Calculated properties

HfSi5N8 (space group No. 82) / PET-OMAD-S (machine-learned potential) / volume of the conventional unit cell 294.2 Å³ / number of formula units Z 2
BAl3As2P2 (space group Pm) / GFN1-xTB (tight binding) / volume of the conventional unit cell 151.6 Å³ / number of atoms in the cell 8
Au2SrGe2 (space group No. 139) / WC / volume of the conventional unit cell 219.3 Å³ / number of formula units Z 2 / volume per atom 21.93 Å³
Pd2Sr2Ba (space group No. 36) / r2SCAN+rVV10 / volume of the conventional unit cell 674.4 Å³ / number of atoms in the cell 20
Co6MoTa (space group No. 187) / DFT-PBEsol / volume of the conventional unit cell 90.87 Å³ / number of formula units Z 1
Hf2Sn (space group I4/mmm) / mBEEF / volume of the conventional unit cell (6 atoms) 126.1 Å³
AlTaHfC (space group No. 187) / DFT-r2SCAN / volume of the conventional unit cell (Z = 2) 121.9 Å³
MoGe2 (space group No. 180) / MS-PBEl / volume of the conventional unit cell (9 atoms) 134.9 Å³
TlSbF6 (space group No. 166) / MS0 / volume of the conventional unit cell (hexagonal axes) 407.1 Å³ / number of atoms in the cell 24
CrTa4Ge2Si (space group No. 140) / DFT-PBE / volume of the conventional unit cell (Z = 4) 502.7 Å³
FeMn3SmSi (space group No. 191) / DFT-PBE / volume of the conventional unit cell 181.0 Å³ / number of formula units Z 2
Al2Ga4InN7 (space group No. 160) / DFT-r2SCAN / volume of the conventional unit cell (hexagonal axes, Z = 3) 491.4 Å³
Ni6Sc2B (space group No. 225) / PET-OMat-S (machine-learned potential) / volume of the conventional unit cell 432.4 Å³ / number of atoms in the cell 36
C10H4Cl2N2S (space group No. 2) / HSE06+D3 / volume of the conventional unit cell 499.8 Å³ / number of atoms in the cell 38
Pt5Mo3 (space group No. 123) / DFT-PBEsol / volume of the conventional unit cell (Z = 1) 119.5 Å³
ReMo2TaS8 (space group No. 187) / PBE+D3(BJ) / volume of the conventional unit cell 211.4 Å³ / number of formula units Z 1
HgZn2SSe2 (space group Imm2) / HISS / volume of the conventional unit cell 282.1 Å³ / number of formula units Z 2 / volume per atom 23.51 Å³
Al11Cu (space group No. 12) / SevenNet-l3i5 (machine-learned potential) / volume of the conventional unit cell 384.7 Å³ / number of atoms in the cell 24 / volume per atom 16.03 Å³
Zn3As2O8 (space group No. 14) / DFT-r2SCAN / volume of the conventional unit cell (26 atoms) 344.0 Å³ / volume per atom 13.23 Å³
Al2In4AsSb5 (space group No. 5) / DFT-r2SCAN / volume of the conventional unit cell 765.5 Å³ / number of formula units Z 2 / volume per atom 31.89 Å³
AlGaN2 (space group No. 156) / DFT-PBEsol / volume of the conventional unit cell (4 atoms) 43.68 Å³
GaV2 (space group No. 69) / DFT-PBEsol / volume of the conventional unit cell 161.6 Å³ / number of formula units Z 4
Ge3C (space group No. 156) / PBE+D3(BJ) / volume of the conventional unit cell (Z = 2) 140.0 Å³
ZnCoO2 (space group No. 1) / DFT-PBE / volume of the conventional unit cell 96.56 Å³ / number of formula units Z 2